1. triclinic Tl2Te3(PF6)2 [P1, #1]: r²SCAN+rVV10 unit cell volume (Z = 1) 362.7 Å³, volume per atom 19.09 Å³
2. monoclinic Y4SnSbS2 [P2/m, #10]: PET-OMAD-S (machine-learned potential) unit cell volume 194.9 Å³, number of atoms in the cell 8, volume per atom 24.37 Å³
3. SrPd2InSi [P4/nmm]: DFT (r2SCAN) unit cell volume (Z = 2) 206.1 Å³
4. monoclinic Hf5Ti3N8 [C2/m, #12]: DFT-PBEsol unit cell volume 340.6 Å³, number of formula units Z 2